We ran HSE06+SOC on hexagonal Li2Sb in P-62c and found that its undoped Seebeck coefficient (300 K) is 8 μV/K, its undoped Seebeck coefficient (600 K) is 9 μV/K and its undoped Seebeck coefficient (900 K) is 10 μV/K.
We ran DFT (r2SCAN) on orthorhombic CaZn3Si in Imma and found that its interband ε2 (3 eV) is 21 and its interband ε2 (5 eV) is 6.3.
When monoclinic AlMoO3 in P2_1/m is calculated with HSE06 with independent particles, at long wavelengths, the long-wave birefringence by independent particles on HSE06's bands is 0.149 and the long-wave refractive index by independent particles on HSE06's bands is 1.98.
When Zr2MnFe3 in P63/mmc is calculated with DFT (r2SCAN), the unscreened plasma energy of free electrons is 2.54 eV, the least unscreened plasma energy over polarisations is 2.47 eV, the lowest plasmon is 9.24 eV, the sunlight absorbed by an opaque piece is 41 %, the daylight through a 10 nm film is 17 % and the width of hyperbolic range is 0.00 eV.
We ran PBEsol+D3(BJ) on NaH2N in P-421m (-0.5% biaxial strain in the (001) plane) and found that its lowest optical phonon at the zone centre (negative if imaginary) is 159.9 cm⁻¹.
When tetragonal CuGa2AsSe2 in I-4m2 is calculated with DFT (r2SCAN), the shear modulus is 36.0 GPa, the Young's modulus is 92.2 GPa, the Poisson ratio is 0.28, the density is 5.45 g/cm³, the hydrostatic bulk modulus is 70.1 GPa and the universal anisotropy index is 0.62.
We ran DFT (r2SCAN) on orthorhombic La3Pt2Cu2Si4 in Immm and found that its plasma frequency is 3.36 eV, its rms Fermi velocity is 3.70 ×10⁵ m/s, its resistivity times mean free path is 17.9 ×10⁻¹⁶ Ω m², its lowest plasma frequency is 2.86 eV, its highest plasma frequency is 3.68 eV and its resistivity times mean free path along best axis is 15.6 ×10⁻¹⁶ Ω m².
When monoclinic Sr4MgZnSb4 in Cm ((001) plane strained biaxially by -0.75%) is calculated with hybrid DFT (HSE06), the computed smallest direct gap is 1.340 eV.
We ran hybrid DFT (HSE06) on hexagonal NaLi2Ru6O12 in P-6 and found that its sizes of the largest moments within atomic spheres (Ru) is 0.93 μB.
When Zn2Ga5Al4 in P-1 is calculated with DFT (r2SCAN), the electrons per atom (filled shells, Al 3p) is 2.1 and the band centre from the Fermi level (filled shells, Al 3p) is -4.75 eV.
We ran r2SCAN with HSE06 band edges on P on S's site in CoSbS in Pbca (in the growth that favours it most) and found that its formation energy with Fermi level at valence band top (charge 0) is 1.29 eV and its formation energy with Fermi level at valence band top (charge -1) is 1.30 eV.
When tetragonal CuRh2O4 in I4_1/amd is calculated with DFT (r2SCAN), the ideal tensile strength along c is 1.60 GPa.